Calculated properties

AlB2-type molybdenum diboride (MoB2) | PBEsol+DMFT | Sommerfeld coefficient γ: 4.014 mJ/(mol K²); vs observed: MoB2 (phase not stated): Sommerfeld coefficient = 3.39 mJ/(mol K²)
a-Ga29Ge11As21Se39 (at.%) | r²SCAN+rVV10 (remark: a learned potential made the glass) | S_vib(300 K): 4.47 k_B per atom | ZPE: 28.9 meV atom⁻¹
CsCe2S4 (cesium cerium sulfide) (space group No. 62) | r²SCAN+rVV10 | energy above the ground-state hull: 16 meV atom⁻¹ | crystal binding energy relative to isolated atoms: 5.21 eV/atom | DOS(EF): 1.60 per eV per atom | γ_bare: 26.32 mJ/(mol K²) | ρ_calc: 4.45 g/cm^3
YHf2Zn6 intermetallic (space group No. 191) | r2SCAN | energy above the ground-state hull: 40 meV atom⁻¹ | crystal binding energy relative to isolated atoms: 3.16 eV/atom | DOS(EF): 0.45 per eV per atom | γ_bare: 9.54 mJ/(mol K²) | ρ_calc: 8.87 g/cm^3 | formation energy per atom including spin-orbit coupling: -0.302 eV/atom
Sc2HfRh4Zn intermetallic (space group No. 166) | r2SCAN | energy above the ground-state hull: 21 meV atom⁻¹ | crystal binding energy relative to isolated atoms: 5.67 eV/atom | DOS(EF): 0.23 per eV per atom | γ_bare: 4.32 mJ/(mol K²) | ρ_calc: 9.78 g/cm^3 | formation energy per atom including spin-orbit coupling: -0.966 eV/atom
V2WCr intermetallic (space group No. 123) | r2SCAN | energy above the ground-state hull: 43 meV atom⁻¹ | crystal binding energy relative to isolated atoms: 5.20 eV/atom | DOS(EF): 0.91 per eV per atom | γ_bare: 8.60 mJ/(mol K²) | ρ_calc: 10.28 g/cm^3 | formation energy per atom including spin-orbit coupling: 0.002 eV/atom
CrNaGe2O6 (space group No. 15) | r²SCAN+U | Cv (T = 50 K): 22 J/(mol K) | Cv (T = 100 K): 72 J/(mol K) | Cv (T = 200 K): 143 J/(mol K) | Cv (T = 298 K): 182 J/(mol K) | Cv (T = 600 K): 226 J/(mol K) | Cv (T = 1000 K): 240 J/(mol K)
CoPd3Zn4 intermetallic (space group No. 123) | r2SCAN | energy above the ground-state hull: 43 meV atom⁻¹ | crystal binding energy relative to isolated atoms: 3.29 eV/atom | DOS(EF): 0.27 per eV per atom | γ_bare: 5.12 mJ/(mol K²) | ρ_calc: 9.82 g/cm^3